Simulation summary

Calculations on a cubic HfRu (111)/monoclinic vanadium tetrasulfide (11-1) stack with r2SCAN+rVV10 (remark: this method failed a lab check: work of separation) yield a work per unit area to separate the interface into two free surfaces of 3.75 J/m2.

Calculations on a B3 beryllium telluride (110)/triclinic calcium pyrovanadate (001) stack with r2SCAN+rVV10 yield a work per unit area to separate the interface into two free surfaces of 0.745 J/m2, a closest atomic contact across the interface of 1.54 Å and an interface dipole (ID) of -0.193 eV.

Calculations on a film of copper (001) on disilicon dinitride oxide (010) (sinoite structure) with r2SCAN+rVV10 (remark: this method failed its lab check) yield a reversible work per unit area to separate the interface into two free surfaces of 1.84 J/m2, a W$_{adh}$ (upper limit 2 × metal surface energy) of 1.84 J/m2 and a contact angle (CA) of 95 degrees.

Calculations on a cubic magnesium aluminate (110)/orthorhombic strontium zirconate (001) stack with r2SCAN+rVV10 yield a work per unit area to separate the interface into two free surfaces of 2.85 J/m2, a closest atomic contact across the interface of 1.82 Å and an interface dipole (ID) of 0.58 eV.

With r2SCAN+rVV10, we obtain for a silicon carbide (100) (F-43m)/cubic ruthenium diselenide (100) stack a work per unit area to separate the interface into two free surfaces of 3.24 J/m2, a closest atomic contact across the interface of 1.93 Å and an interface dipole (ID) of 1.59 eV.

With r2SCAN+rVV10, we obtain for a hexagonal tungsten mononitride (0001)/CaF2-type nickel disilicide (111) stack a work per unit area to separate the interface into two free surfaces of 4.16 J/m2, a closest atomic contact across the interface of 2.39 Å and a ΔΦ (WN relative to NiSi$_2$) of 0.59 eV.

With r2SCAN+rVV10, we obtain for F-43m ZnS(110) on F-43m GaSb(110) a work per unit area to separate the interface into two free surfaces of 0.36 J/m2, a closest atomic contact across the interface of 2.39 Å and an interface dipole (ID) of 0.36 eV.

Calculations on a tetragonal tellurium dioxide (100)/hexagonal magnesium telluride (11-20) stack, coincidence cell 3 with r2SCAN+rVV10 yield a work per unit area to separate the interface into two free surfaces of 0.759 J/m2, a closest atomic contact across the interface of 1.92 Å and an interface dipole (ID) of -1.50 eV.

Calculations on a cubic lanthanum monosulfide (100)/trigonal tantalum hemicarbide (01-11) stack with r2SCAN+rVV10 yield a work per unit area to separate the interface into two free surfaces of 1.84 J/m2, a closest atomic contact across the interface of 2.74 Å and a ΔΦ (LaS relative to Ta$_2$C) of -2.57 eV.

Calculations on a film of antimony (0001) on hafnium silicate (101) (zircon structure) with r2SCAN+rVV10 (remark: this method failed a lab check: a work of adhesion's change between two substrates) yield a reversible work per unit area to separate the interface into two free surfaces of 0.460 J/m2, a W$_{adh}$ (upper limit 2 × metal surface energy) of 0.464 J/m2 and a contact angle (CA) of 57.0 degrees.

Calculations on a face-centered cubic gold (111)/α-CaF$_2$ (111) stack with r2SCAN+rVV10 (remark: this method failed a lab check: work of separation) yield a work per unit area to separate the interface into two free surfaces of 0.428 J/m2.

Calculations on an orthorhombic ScAlN$_2$ (110) [wurtzite (10-10)]/PbFCl-type lanthanum fluorosulfide (001) stack with r2SCAN+rVV10 yield a work per unit area to separate the interface into two free surfaces of 0.98 J/m2, a closest atomic contact across the interface of 2.42 Å and an interface dipole (ID) of -1.45 eV.